Computed values

r2SCAN predicts that cubic LaScMgIn [F-43m] has a states at the Fermi level per eV per atom of its element (La 5d) of 0.98, a states at the Fermi level per eV per atom of its element (La 4f) of 0.11, a states at the Fermi level per eV per atom of its element (Sc 3d) of 1.47, a states at the Fermi level per eV per atom of its element (In 5s) of 0.019 and a states at the Fermi level per eV per atom of its element (In 5p) of 0.098.

r2SCAN gives tetragonal ordered ScSb0.8As0.2 [I4/mmm] a states at the Fermi level per eV per atom of its element (Sc 3d) of 0.18, a states at the Fermi level per eV per atom of its element (Sb 5s) of 0.001, a states at the Fermi level per eV per atom of its element (Sb 5p) of 0.086, a states at the Fermi level per eV per atom of its element (As 4s) of 0.00 and a states at the Fermi level per eV per atom of its element (As 4p) of 0.052.

r2SCAN gives Y2Cu2Al [P4/mbm] a states at the Fermi level per eV per atom of its element (Y 4d) of 1.08, a states at the Fermi level per eV per atom of its element (Cu 3d) of 0.097 and a states at the Fermi level per eV per atom of its element (Al 3p) of 0.57.

r2SCAN predicts that orthorhombic Pd14AuZn [Amm2] has a states at the Fermi level per eV per atom of its element (Pd 4d) of 1.12, a states at the Fermi level per eV per atom of its element (Au 5d) of 0.29 and a states at the Fermi level per eV per atom of its element (Zn 3d) of 0.005.

r2SCAN predicts that monoclinic MgPd3Sn2 [C2/m] has a states at the Fermi level per eV per atom of its element (Pd 4d) of 0.16, a states at the Fermi level per eV per atom of its element (Sn 5s) of 0.060 and a states at the Fermi level per eV per atom of its element (Sn 5p) of 0.40.

r2SCAN+rVV10 predicts that orthorhombic Ba2GaZrSe5 [Cmc2_1] has a states at the Fermi level per eV per atom of its element (Ba 5d) of 0.074, a states at the Fermi level per eV per atom of its element (Ga 4s) of 0.31, a states at the Fermi level per eV per atom of its element (Ga 4p) of 0.13, a states at the Fermi level per eV per atom of its element (Zr 4d) of 0.99 and a states at the Fermi level per eV per atom of its element (Se 4p) of 0.071.

r2SCAN gives rhombohedral CeIr3 [R-3m] a states at the Fermi level per eV per atom of its element (Ce 5d) of 0.31, a states at the Fermi level per eV per atom of its element (Ce 4f) of 0.87 and a states at the Fermi level per eV per atom of its element (Ir 5d) of 0.54.

r2SCAN predicts that orthorhombic HfCoGe [Pnma] has a states at the Fermi level per eV per atom of its element (Hf 5d) of 0.52, a states at the Fermi level per eV per atom of its element (Co 3d) of 0.52, a states at the Fermi level per eV per atom of its element (Ge 4s) of 0.008 and a states at the Fermi level per eV per atom of its element (Ge 4p) of 0.11.

r2SCAN+rVV10 gives orthorhombic KGaSnTe3 [Cmcm] a states at the Fermi level per eV per atom of its element (Ga 4s) of 0.040, a states at the Fermi level per eV per atom of its element (Ga 4p) of 0.020, a states at the Fermi level per eV per atom of its element (Sn 5s) of 0.057, a states at the Fermi level per eV per atom of its element (Sn 5p) of 0.043, a states at the Fermi level per eV per atom of its element (Te 5s) of 0.001 and a states at the Fermi level per eV per atom of its element (Te 5p) of 0.052.

r2SCAN predicts that orthorhombic ordered Mg1.5Zn0.5Rh [Cmmm] has a states at the Fermi level per eV per atom of its element (Rh 4d) of 0.74 and a states at the Fermi level per eV per atom of its element (Zn 3d) of 0.013.

r2SCAN gives cubic PdAuZnAl [F-43m] a states at the Fermi level per eV per atom of its element (Pd 4d) of 0.19, a states at the Fermi level per eV per atom of its element (Au 5d) of 0.073, a states at the Fermi level per eV per atom of its element (Zn 3d) of 0.007 and a states at the Fermi level per eV per atom of its element (Al 3p) of 0.37.

r2SCAN predicts that rhombohedral Ba6PdPt2Au [R3] has a states at the Fermi level per eV per atom of its element (Ba 5d) of 0.66, a states at the Fermi level per eV per atom of its element (Pd 4d) of 0.061, a states at the Fermi level per eV per atom of its element (Pt 5d) of 0.069 and a states at the Fermi level per eV per atom of its element (Au 5d) of 0.024.

r2SCAN predicts that triclinic ordered Ba0.1Sr0.6Ca0.3 [P-1] has a states at the Fermi level per eV per atom of its element (Ba 5d) of 1.17, a states at the Fermi level per eV per atom of its element (Sr 4d) of 0.83 and a states at the Fermi level per eV per atom of its element (Ca 3d) of 0.52.

r2SCAN predicts that hexagonal KPt5 [P6/mmm] has a states at the Fermi level per eV per atom of its element (Pt 5d) of 0.80.

r2SCAN gives monoclinic La8NiAg2 [C2/m] a states at the Fermi level per eV per atom of its element (La 5d) of 0.86, a states at the Fermi level per eV per atom of its element (La 4f) of 0.10, a states at the Fermi level per eV per atom of its element (Ni 3d) of 0.48 and a states at the Fermi level per eV per atom of its element (Ag 4d) of 0.043.

r2SCAN gives SrSc2S3 [P-3m1] a states at the Fermi level per eV per atom of its element (Sr 4d) of 0.20, a states at the Fermi level per eV per atom of its element (Sc 3d) of 0.89 and a states at the Fermi level per eV per atom of its element (S 3p) of 0.038.